{"compound": "C6H6CuIN2O", "space_group": "P21/c", "method": "r2SCAN+rVV10", "field gradient Vzz (Cu) [×10²¹ V/m²]": -5.94, "field gradient's asymmetry (Cu)": 0.45, "quadrupole coupling size (Cu) [MHz]": 31.6, "highest NQR line (Cu) [MHz]": 16.3, "field gradient Vzz (O) [×10²¹ V/m²]": -13.8, "field gradient's asymmetry (O)": 0.40}
{"compound": "CaLa3Mn4O10", "space_group": "Pc", "method": "r2SCAN+U", "electrons per atom (filled shells, La 5d)": 1.2, "band centre from the valence band top (filled shells, La 5d) [eV]": -4.42, "electrons per atom (filled shells, La 4f)": 0.2, "band centre from the valence band top (filled shells, La 4f) [eV]": -3.42, "electrons per atom (filled shells, Mn 3d)": 5.1, "band centre from the valence band top (filled shells, Mn 3d) [eV]": -3.56}